First-principles data

[r2SCAN with HSE06 band edges] lapieite (CuNiSbS3), Sb vacancy: E_ZPL (electron capture, initial charge +1) = 0.72 eV, relaxation energy E_rel (electron capture, initial charge +1) = 0.15 eV, mean phonon energy Eph for capture of an electron by the +1 charge state = 24 meV, Huang–Rhys factor (lower bound) for electron capture in the +1 charge state = 6.3, classical NMP barrier (e⁻ capture, initial charge state +1) = 0.54 eV, peak photon energy emitted if electron capture by the +1 charge state is radiative = 0.57 eV